Calculated properties

PBEsol+DMFT run on VReP2 (vanadium rhenium phosphide) [P-3m1, #164] finished: electronic heat capacity coefficient γ = 6.044 mJ/(mol K²)
PBEsol+DMFT run on PdSe (palladium selenide) [Fm-3m, #225] finished: electronic heat capacity coefficient γ = 2.994 mJ/(mol K²)